* C$_{5}$H$_{5}$Br$_{2}$N$_{3}$ (space group Pbcn, No. 60): r²SCAN+rVV10 Br 4p electron count per atom (filled states) 5.0, Br 4p-band center vs. VBM (occupied states) -3.25 eV
* Gd$_{2}$MnN$_{2}$ (space group I4/mmm, No. 139): r2SCAN meta-GGA bulk modulus 133 GPa
* PdVO$_{4}$ (space group I4$_{1}$md, No. 109): r2SCAN meta-GGA phonon band center 391 cm⁻¹, Debye temperature from the mean phonon frequency 749 K, max. phononic bandgap width 0 cm⁻¹, ZPE 72.7 meV per atom, gravimetric heat capacity at constant volume (298 K) 0.496 J g⁻¹ K⁻¹
* NiRhTeO6 (space group P42nm): r²SCAN+U r2SCAN+U BTE phonon MFP at 50% thermal conductivity accumulation at 300 K 89.9 nm, Γ$_{4ph}$/Γ$_{total}$ of heat-carrying phonons at 300 K (r2SCAN+U, BTE) 3.0 %, r2SCAN+U isotope effect P = κ$_{pure}$/κ$_{nat}$ − 1 on the lattice thermal conductivity at 300 K 2.7 %
* LaYO$_{3}$(100) deposited on Zn$_{2}$SnO$_{4}$(010) [spinel (110)]: r²SCAN+rVV10 work of separation W$_{sep}$ 2.10 J/m2, d$_{min}$ (film–substrate) 2.00 angstrom, interface dipole (ID) -1.41 eV
* HgPb$_{3}$Te$_{4}$ (space group Pm$\bar{3}$m, No. 221): PET-OMat-S (machine-learned potential) bulk modulus 38 GPa
* Ba$_{8}$Sr$_{2}$Zn (space group Immm, No. 71): r2SCAN meta-GGA Ba–Zn nearest-neighbor distance 3.37 angstrom, Ba–Sr nearest-neighbor distance 4.23 angstrom
* Pt$_{7}$BiSb$_{2}$ (space group I4/mmm, No. 139): r2SCAN meta-GGA Im ε$_{inter}$ at ħω = 0.5 eV 74, Im ε$_{inter}$ at ħω = 0.75 eV 73, Im ε$_{inter}$ at ħω = 1 eV 61, Im ε$_{inter}$ at ħω = 1.25 eV 47, Im ε$_{inter}$ at ħω = 1.5 eV 37, Im ε$_{inter}$ at ħω = 2 eV 24
* potassium tellurate (space group I4/mmm, No. 139): r2SCAN meta-GGA hole effective mass (harmonic mean over directions) 2.209 m₀
* Sr2W2N5 (space group C2/m): r2SCAN meta-GGA atomic volume 15.6 Å³ per atom
* Y$_{4}$PtGa$_{12}$ (space group Im$\bar{3}$m, No. 229): PBEsol with spin–orbit coupling superconducting transition temperature for μ* = 0.10 0.00 K, superconducting transition temperature for μ* = 0.16 0.00 K
* I4/mmm Ba4As2O(110) on Cmce LaOS(110): r²SCAN+rVV10 with HSE06 band edges E$_{v}$(Ba$_{4}$As$_{2}$O) - E$_{v}$(LaOS) 1.32 eV, E$_{c}$(Ba$_{4}$As$_{2}$O) - E$_{c}$(LaOS) -0.06 eV
* aluminum niobate (space group Pnc2, No. 30): r²SCAN shifted to the HSE06 gap long-wavelength refractive index 2.13, optical permittivity ε$_{opt}$ 4.54, 589 nm refractive index 2.18, long-wavelength refractive-index anisotropy 0.164, Δn at 589 nm 0.183, V-number 30
* ZnCdSSe (space group Cm, No. 8), biaxial ε$_{∥}$ = +1%, (001) plane: r2SCAN meta-GGA (remark: without LO-TO splitting) ω$_{max}$(Γ) 295 cm⁻¹
* corundum-type Mg$_{4}$Ta$_{2}$O$_{9}$ (space group P$\bar{3}$c1, No. 165), Mg on the Ta site (MgTa): HSE06 hybrid DFT (remark: further charges may be stable) free-to-bound emission linewidth at 300 K (electron capture in charge state -2) 0.72 eV
* Cu$_{2}$InGaS$_{4}$ (space group I$\bar{4}$, No. 82), Cu on the In site (CuIn), growth conditions most conducive to defect formation: r²SCAN with HSE06 band edges formation energy in the -2 charge state with the Fermi level at the valence band maximum 2.39 eV
* AgMo$_{2}$AsS$_{3}$ (space group Pm, No. 6): r²SCAN+rVV10 ρ 5.73 g/cm^3, energy relative to competing phases 98 meV per atom, atomisation energy per atom 4.53 eV/atom
* YCrNpO$_{6}$ (space group P$\bar{3}$1c, No. 163), 237Np Mössbauer resonance: r2SCAN meta-GGA chemical isomer shift of neptunium with respect to NpAl$_{2}$ -60 mm/s
* Sc$_{2}$MgGa (space group Fm$\bar{3}$m, No. 225): r2SCAN meta-GGA orbital-resolved DOS at E$_{F}$ for Sc 3d (eV⁻¹ per Sc atom) 1.09, orbital-resolved DOS at E$_{F}$ for Ga 4s (eV⁻¹ per Ga atom) 0.001, orbital-resolved DOS at E$_{F}$ for Ga 4p (eV⁻¹ per Ga atom) 0.042
* LaMgBi$_{2}$ (space group P4/mmm, No. 123): r²SCAN+rVV10 unscreened plasma frequency 6.53 eV, v$_{F}$,rms 9.59 ×10⁵ m/s, λ × ρ$_{0}$ 11.4 ×10⁻¹⁶ Ω m², minimum plasma energy ħω_p 5.21 eV, maximum Drude plasma frequency 7.10 eV, ρλ product along the best axis 9.76 ×10⁻¹⁶ Ω m²
* In$_{2}$AlSb$_{3}$ (space group I$\bar{4}$m2, No. 119), Mn on the In site (MnIn), growth conditions most conducive to defect formation: r²SCAN+rVV10 with HSE06 band edges formation energy in the -2 charge state with the Fermi level at the valence band maximum 2.76 eV
* ScCmCl$_{6}$ (space group C2, No. 5): r²SCAN+rVV10 Cm-site μ$_{spin}$ magnitude (incl. SO coupling) 6.50 Bohr magnetons, net spin moment with SOC 6.84 μB per formula unit
* Sr$_{3}$Ga$_{2}$As$_{4}$ (space group C2/c, No. 15): r²SCAN+rVV10 (remark: without LO-TO splitting) ω$_{max}$(Γ) 243 cm⁻¹
* NaTl$_{2}$TiF$_{6}$ (space group I4/mmm, No. 139): r²SCAN+U shifted to the HSE06 gap long-wavelength refractive index 1.74, optical permittivity ε$_{opt}$ 3.02, 589 nm refractive index 1.77, long-wavelength refractive-index anisotropy 0.020, Δn at 589 nm 0.021, direct optical absorption onset E$_{onset}$ at 1 μm⁻¹ 5.64 eV